DFT results

[HSE06] K2Tb2ZrSe6 in C2/m (remark: 4f levels left out): calculated band gap = 2.15 eV
[r2SCAN+rVV10] KNbSe2 in R3m: calculated band gap = 0.88 eV